* hexagonal holmium lead carbide Ho4PbC3 [P6_3/mmc]: DFT-r2SCAN volume of the conventional unit cell (Z = 2) 309.9 Å³
* AgAuSn [F-43m]: GAM volume of the conventional unit cell (Z = 4) 303.8 Å³
* tetragonal sodium molybdenum oxide NaMo4O6 [P4/mbm]: DFT-r2SCAN volume of the conventional unit cell (22 atoms) 259.6 Å³, volume per atom 11.80 Å³
* Nb3Co4B7 [Cmcm]: DFT-PBE volume of the conventional unit cell (Z = 4) 524.2 Å³
* rhombohedral Ag2Br6Te [R-3]: PET-MAD-S 1.6+D3(BJ) (machine-learned potential) volume of the conventional unit cell (hexagonal axes, Z = 3) 788.7 Å³
* hexagonal intermetallic CaLaPt8Ga2 [P6/mmm]: DFT-r2SCAN volume of the conventional unit cell (12 atoms) 219.0 Å³
* orthorhombic intermetallic Sm2Ni2In [Cmmm]: MACE-MPA-0 (machine-learned potential) volume of the conventional unit cell 216.6 Å³, number of formula units Z 2
* tetragonal CHf4O [I4_1md]: DFT-r2SCAN volume of the conventional unit cell 378.0 Å³, number of atoms in the cell 24, volume per atom 15.75 Å³